Simulation summary

With r2SCAN meta-GGA, we obtain for α-ZnP2O6 (space group C2/c) a vib. entropy (50 K) of 8.1 J/(mol K), a vib. entropy (100 K) of 33.3 J/(mol K), a vib. entropy (200 K) of 90.0 J/(mol K), a vib. entropy (298 K) of 140.4 J/(mol K), a vib. entropy (600 K) of 257.4 J/(mol K) and a vib. entropy (1000 K) of 360.9 J/(mol K).

With r2SCAN meta-GGA, we obtain for CsY(SeO3)2 (space group Pa-3, cubic) a vib. entropy (50 K) of 36 J/(mol K), a vib. entropy (100 K) of 97 J/(mol K), a vib. entropy (200 K) of 196 J/(mol K), a vib. entropy (298 K) of 270 J/(mol K), a vib. entropy (600 K) of 422 J/(mol K) and a vib. entropy (1000 K) of 544 J/(mol K).

Calculations on Sr3AlO4F (space group I4/mcm) with r2SCAN meta-GGA yield a vib. entropy (50 K) of 17.1 J/(mol K), a vib. entropy (100 K) of 63.0 J/(mol K), a vib. entropy (200 K) of 151.2 J/(mol K), a vib. entropy (298 K) of 218.7 J/(mol K), a vib. entropy (600 K) of 359.1 J/(mol K) and a vib. entropy (1000 K) of 468.9 J/(mol K).

With r2SCAN meta-GGA, we obtain for BaMgTe2O7 (space group Ama2) a vib. entropy (50 K) of 19 J/(mol K), a vib. entropy (100 K) of 63 J/(mol K), a vib. entropy (200 K) of 151 J/(mol K), a vib. entropy (298 K) of 227 J/(mol K), a vib. entropy (600 K) of 390 J/(mol K) and a vib. entropy (1000 K) of 524 J/(mol K).

Calculations on La6TeO12 (space group R-3, rhombohedral) with r2SCAN meta-GGA yield a vib. entropy (50 K) of 34 J/(mol K), a vib. entropy (100 K) of 122 J/(mol K), a vib. entropy (200 K) of 298 J/(mol K), a vib. entropy (298 K) of 443 J/(mol K), a vib. entropy (600 K) of 741 J/(mol K) and a vib. entropy (1000 K) of 975 J/(mol K).

With r2SCAN meta-GGA, we obtain for Pt2SeS (space group P-4m2, tetragonal) a vib. entropy (50 K) of 15.6 J/(mol K), a vib. entropy (100 K) of 43.6 J/(mol K), a vib. entropy (200 K) of 90.8 J/(mol K), a vib. entropy (298 K) of 125.2 J/(mol K), a vib. entropy (600 K) of 191.2 J/(mol K) and a vib. entropy (1000 K) of 241.2 J/(mol K).

With r2SCAN meta-GGA, we obtain for Rb2W3O9(TeO3) (space group P31c) a vib. entropy (50 K) of 63 J/(mol K), a vib. entropy (100 K) of 153 J/(mol K), a vib. entropy (200 K) of 313 J/(mol K), a vib. entropy (298 K) of 439 J/(mol K), a vib. entropy (600 K) of 706 J/(mol K) and a vib. entropy (1000 K) of 923 J/(mol K).

Calculations on RbCd(CO3)F (space group P-6c2, hexagonal) with r2SCAN meta-GGA yield a vib. entropy (50 K) of 23.8 J/(mol K), a vib. entropy (100 K) of 67.2 J/(mol K), a vib. entropy (200 K) of 135.1 J/(mol K), a vib. entropy (298 K) of 182.7 J/(mol K), a vib. entropy (600 K) of 281.4 J/(mol K) and a vib. entropy (1000 K) of 363.3 J/(mol K).

Calculations on Rb2PrCl5 (space group Pnma) with r²SCAN+rVV10 yield a vib. entropy (50 K) of 52.0 J/(mol K), a vib. entropy (100 K) of 133.6 J/(mol K), a vib. entropy (200 K) of 250.4 J/(mol K), a vib. entropy (298 K) of 325.6 J/(mol K), a vib. entropy (600 K) of 461.6 J/(mol K) and a vib. entropy (1000 K) of 563.2 J/(mol K).

Calculations on MgCrSe2 (space group P4/mmm, tetragonal) with r2SCAN meta-GGA yield a vib. entropy (50 K) of 12.8 J/(mol K), a vib. entropy (100 K) of 46.0 J/(mol K), a vib. entropy (200 K) of 101.2 J/(mol K), a vib. entropy (298 K) of 138.0 J/(mol K), a vib. entropy (600 K) of 205.6 J/(mol K) and a vib. entropy (1000 K) of 256.0 J/(mol K).

Calculations on CsGdP4O12 (space group P21/c, monoclinic) with r2SCAN meta-GGA yield a vib. entropy (50 K) of 32 J/(mol K), a vib. entropy (100 K) of 95 J/(mol K), a vib. entropy (200 K) of 218 J/(mol K), a vib. entropy (298 K) of 320 J/(mol K), a vib. entropy (600 K) of 558 J/(mol K) and a vib. entropy (1000 K) of 765 J/(mol K).

Calculations on α-CoSO4 with r²SCAN+U yield a vib. entropy (50 K) of 5.4 J/(mol K), a vib. entropy (100 K) of 24.0 J/(mol K), a vib. entropy (200 K) of 64.2 J/(mol K), a vib. entropy (298 K) of 99.0 J/(mol K), a vib. entropy (600 K) of 178.8 J/(mol K) and a vib. entropy (1000 K) of 247.8 J/(mol K). In experiments on CoSO4 (Cmcm), the standard entropy is 117.38 J/(mol K) (α, 298.15 K, includes assumed magnetic entropy below 51 K, low-temperature calorimetry).

Calculations on ZnBeTe2 (space group Pmn21, orthorhombic) with r²SCAN+rVV10 yield a vib. entropy (50 K) of 19.2 J/(mol K), a vib. entropy (100 K) of 50.8 J/(mol K), a vib. entropy (200 K) of 100.0 J/(mol K), a vib. entropy (298 K) of 134.4 J/(mol K), a vib. entropy (600 K) of 200.0 J/(mol K) and a vib. entropy (1000 K) of 250.0 J/(mol K).

Calculations on RhSnTe (space group P21/c) with r2SCAN meta-GGA yield a vib. entropy (50 K) of 11.1 J/(mol K), a vib. entropy (100 K) of 37.8 J/(mol K), a vib. entropy (200 K) of 80.1 J/(mol K), a vib. entropy (298 K) of 108.0 J/(mol K), a vib. entropy (600 K) of 159.0 J/(mol K) and a vib. entropy (1000 K) of 197.1 J/(mol K).

With r2SCAN meta-GGA, we obtain for Tb2Pd2Pb (space group P4/mbm, tetragonal) a vib. entropy (50 K) of 46.0 J/(mol K), a vib. entropy (100 K) of 110.0 J/(mol K), a vib. entropy (200 K) of 190.0 J/(mol K), a vib. entropy (298 K) of 238.5 J/(mol K), a vib. entropy (600 K) of 324.5 J/(mol K) and a vib. entropy (1000 K) of 388.0 J/(mol K).

Calculations on Ba3Zr2MoO9 (space group C2/m, monoclinic) with r²SCAN+U yield a vib. entropy (50 K) of 28 J/(mol K), a vib. entropy (100 K) of 104 J/(mol K), a vib. entropy (200 K) of 249 J/(mol K), a vib. entropy (298 K) of 363 J/(mol K), a vib. entropy (600 K) of 598 J/(mol K) and a vib. entropy (1000 K) of 783 J/(mol K).